Calculated properties

Ga1 La3 O6 (Cmc21, no. 36), temp. 600 K
functional: DFT-r2SCAN
cubic-to-harmonic force ratio in percent at classical thermal displacements: 24
4ph percentage of the scattering rate of heat-carrying modes: 11
percentage contribution of tunneling to thermal conductivity: 28

CrB-type YGe (Cmcm, no. 63), temp. 600 K
functional: DFT-r2SCAN
cubic-to-harmonic force ratio in percent at classical thermal displacements: 21
4ph percentage of the scattering rate of heat-carrying modes: 28
percentage contribution of tunneling to thermal conductivity: 2

iron(III) tantalate (FeTaO4) (Pbcn, no. 60), temp. 600 K
functional: r2SCAN+U
cubic-to-harmonic force ratio in percent at classical thermal displacements: 20
4ph percentage of the scattering rate of heat-carrying modes: 9
percentage contribution of tunneling to thermal conductivity: 24

RbCrSe2 (R3m), at 600 K
functional: DFT-r2SCAN
cubic-to-harmonic force ratio in percent at classical thermal displacements: 25
4ph percentage of the scattering rate of heat-carrying modes: 16
percentage contribution of tunneling to thermal conductivity: 4

Al5 Bi3 O12 (Ia-3d, no. 230), temp. 300 K
functional: DFT-r2SCAN
cubic-to-harmonic force ratio in percent at classical thermal displacements: 13
4ph percentage of the scattering rate of heat-carrying modes: 13
percentage contribution of tunneling to thermal conductivity: 46

TiFeIrAl (F-43m), at 600 K
functional: DFT-r2SCAN
cubic-to-harmonic force ratio in percent at classical thermal displacements: 13
4ph percentage of the scattering rate of heat-carrying modes: 5
percentage contribution of tunneling to thermal conductivity: 1

Al1 Ga1 La2 O6 (C2/m, no. 12), temp. 600 K
functional: DFT-r2SCAN
cubic-to-harmonic force ratio in percent at classical thermal displacements: 18
4ph percentage of the scattering rate of heat-carrying modes: 18
percentage contribution of tunneling to thermal conductivity: 28

AgGaGeO4 (I-4), at 300 K
functional: DFT-r2SCAN
cubic-to-harmonic force ratio in percent at classical thermal displacements: 17
4ph percentage of the scattering rate of heat-carrying modes: 18
percentage contribution of tunneling to thermal conductivity: 8

B1 Cu2 S3 (Cc, no. 9), temp. 300 K
functional: DFT-r2SCAN
cubic-to-harmonic force ratio in percent at classical thermal displacements: 18
4ph percentage of the scattering rate of heat-carrying modes: 8
percentage contribution of tunneling to thermal conductivity: 2

Br1 H2 Y1 (P-3m1, no. 164), temp. 600 K
functional: r2SCAN+rVV10
cubic-to-harmonic force ratio in percent at classical thermal displacements: 26
4ph percentage of the scattering rate of heat-carrying modes: 10
percentage contribution of tunneling to thermal conductivity: 6

Eu1 F1 Mn1 Sb1 (P4/nmm, no. 129), temp. 300 K
functional: DFT-r2SCAN
cubic-to-harmonic force ratio in percent at classical thermal displacements: 22
4ph percentage of the scattering rate of heat-carrying modes: 10
percentage contribution of tunneling to thermal conductivity: 2

N2 S2 Se1 Y4 (C2/m, no. 12), temp. 600 K
functional: DFT-r2SCAN
cubic-to-harmonic force ratio in percent at classical thermal displacements: 21
4ph percentage of the scattering rate of heat-carrying modes: 16
percentage contribution of tunneling to thermal conductivity: 6